Calculated properties

1. tetragonal Mg2Rh3In in P4/mmm: r2SCAN electronic density of states near the Fermi level (within about 0.4 eV) 0.426 states/eV per atom
2. tetragonal BaCu5In in I-4m2: r2SCAN calculated energy gap 0.00 eV
3. CaPtGa2 in Cmcm: r2SCAN free-carrier plasma frequency 5.25 eV, RMS Fermi velocity 7.09 ×10⁵ m/s, interconnect figure of merit ρλ 13.3 ×10⁻¹⁶ Ω m², ħω_p,min 4.21 eV, ħω_p (max) 5.84 eV, ρλ product along the best axis 10.8 ×10⁻¹⁶ Ω m²
4. trigonal SrCu2GeS4 in P3221: r2SCAN Sr-projected mean phonon frequency 99 cm^-1, Cu-projected mean phonon frequency 115 cm^-1, Ge-projected mean phonon frequency 209 cm^-1, S-projected mean phonon frequency 253 cm^-1
5. orthorhombic K2BaTe2 in P212121: rev-vdW-DF2 volume per atom 47.0 Å3/atom
6. hexagonal Mg5AgAu3 in P63/mcm: r2SCAN g(E_F) 0.26 per eV per atom
7. ScMg2Ga6 in P6/mmm: r2SCAN C11 106 GPa, C12 60.6 GPa, C13 56.6 GPa, C33 78.9 GPa, C44 32.5 GPa
8. Fm-3m CaS(100) on P63/mmc MoSe2(0001): r2SCAN+rVV10 ideal work of separation 0.349 J/m2, minimum interfacial distance 3.58 Å, dipole-induced potential shift at the interface -0.0933 eV
9. A15 Ta3Sn: PBEsol with spin–orbit coupling Drude plasma energy 3.6 eV, RMS Fermi speed 0.22 ×10⁶ m/s, Allen–Dynes logarithmically averaged phonon energy 11 meV, λ-weighted rms phonon frequency √⟨ω²⟩ 14 meV, product λ⟨ω²⟩ of electron-phonon coupling strength and mean-square phonon energy 390 meV², phonon energy at 50% of the integrated e-ph coupling strength λ 11 meV
10. Ca5Al2Sb in I4/mcm: r2SCAN shear modulus G 20.1 GPa, Young's modulus E 50.0 GPa, Poisson ratio 0.25, density ρ 2.55 g/cm3, K 32.1 GPa, universal elastic anisotropy index 1.1
11. trigonal Mo2PtC in P-3m1: r2SCAN unscreened Drude plasma frequency ħω_p 6.09 eV, minimum unscreened ħω_p over polarizations 4.38 eV, lowest bulk plasmon energy 18.14 eV, localized surface plasmon resonance quality factor −ε_1/ε_2 at 633 nm 0.40, solar absorptance α_s (opaque) 36 %, daylight transmission at 10 nm thickness 23 %
12. rhombohedral Bi2ScInO6 in R3: r2SCAN (remark: signs depend on the cell's orientation) SHG coefficient d31 -6.40 pm/V, SHG coefficient d33 -5.57 pm/V, SHG coefficient d22 -0.87 pm/V, SHG coefficient d11 0.73 pm/V
13. white tin (Sn), dilute Ge dopant: r2SCAN (remark: it replaces Sn) solution energy referenced to the solute's elemental chemical potential 0.49 eV, ΔV -8.7 Å³ per solute atom, E_bind of the solute with its most strongly bound neighboring vacancy 0.03 eV
14. monoclinic PdZrF8 in P21: r2SCAN+rVV10 volume per atom 14.8 Å3/atom
15. GaN, (As_{N} + Al_{Ga}) complex: HSE06 (+/2+) defect level above the top of the valence band 0.04 eV, (+/2+) defect level below the bottom of the conduction band 3.16 eV, (0/+) defect level above the top of the valence band 0.45 eV, (0/+) defect level below the bottom of the conduction band 2.75 eV
16. tetragonal Rh4Zn3Ga in I4/mmm: r2SCAN imaginary part of the dielectric constant due to interband transitions at 0.5 eV 20, imaginary part of the dielectric constant due to interband transitions at 0.75 eV 13, imaginary part of the dielectric constant due to interband transitions at 1 eV 12, imaginary part of the dielectric constant due to interband transitions at 1.25 eV 11, imaginary part of the dielectric constant due to interband transitions at 1.5 eV 10, imaginary part of the dielectric constant due to interband transitions at 2 eV 13
17. trigonal MnSb2O6 in P-31m: r2SCAN+U and HSE06 static dielectric constant κ 10.7
18. monoclinic C18H8N4Te2 in C2/m: BEEF-vdW electronic density of states near the Fermi level (within about 0.4 eV) 0.143 states/eV per atom
19. rhombohedral AgHf4S8 in R-3m: r2SCAN free-carrier plasma frequency 2.24 eV, RMS Fermi velocity 3.45 ×10⁵ m/s, interconnect figure of merit ρλ 35.1 ×10⁻¹⁶ Ω m², ħω_p,min 0.77 eV, ħω_p (max) 2.69 eV, ρλ product along the best axis 24.6 ×10⁻¹⁶ Ω m²
20. monoclinic Ca6P2N in P21/c: r2SCAN+rVV10 heat of formation -1.03 eV atom⁻¹
21. monoclinic Na2Mo3O10 in C2/c: r2SCAN heat of formation -2.14 eV atom⁻¹
22. HoAuO3 in P21/m: r2SCAN (remark: 4f levels left out) energy above the convex hull 0.0 meV per atom, density ρ 10.85 g/cm3, DFT+SOC formation energy -2.116 eV atom⁻¹
23. tetragonal FeCo4Ga5 in P4/mmm: r2SCAN volume per atom 11.9 Å3/atom
24. Ra2Te3 in P-1: HSE06 calculated smallest direct band-gap energy E_g,dir 1.69 eV, calculated E_g (with SOC) 1.56 eV, calculated lowest direct energy gap with spin–orbit effects 1.63 eV
25. hexagonal Mo2Co3Ga in P63/mmc: r2SCAN with spin–orbit coupling Co orbital moment for magnetization along the c axis 0.080 μB, Co orbital moment for magnetization along the a axis 0.087 μB
26. CaLiGa3 in I-4m2, -4.5% uniaxial strain along [100]: PET-OMAD-S (machine-learned potential) volume per atom 18.6 Å3/atom
27. rhombohedral Y3Mn2Sb3O14 (10-14) in R-3m, outermost layer a half layer of O, subsurface 3 O, from the bulk band edges: HSE06 surface ionization potential 6.46 eV
28. beta-Si3N4 in P63/m, C on Si's site next to Ti on Si's site: HSE06 (remark: some electrons of C_Si–Ti_Si(-4) may be the host's own; C_Si–Ti_Si(-4) may not be converged; C_Si(-4) can rearrange into a lower defect; some electrons of C_Si(-4) may be the host's own; C_Si(-4) may not be converged) E_b (E_F at the CBM, > 0 is attractive) -0.89 eV
29. monoclinic GaAlO3 in C2/m: r2SCAN magnitude of e²qQ/h at the Al site 3.83 MHz, max. NQR freq. (Al) 1.12 MHz
30. triclinic C4H12CuN8 in P-1: r2SCAN+rVV10 energy above the convex hull 261 meV per atom, atomization energy per atom 4.05 eV atom⁻¹, density ρ 1.81 g/cm3
31. rhombohedral Rb2LiGaF6 in R-3m: r2SCAN V_zz(Li) 0.059 ×10²¹ V/m², EFG asymmetry parameter η at the Li site 0.00, magnitude of e²qQ/h at the Li site 0.057 MHz, max. NQR freq. (Li) 0.028 MHz
32. Cs2AgTaS4 in Fddd: r2SCAN+rVV10 electron density-of-states effective mass 3.2 m0, 300 K effective density of conduction-band states N_C 1.4e+20 cm^-3, energy offset of the second conduction band from the first 0.00 eV, m_h 2.1 m0, density of states effective mass of holes 5.2 m0, effective valence band density of states (300 K) 3e+20 cm^-3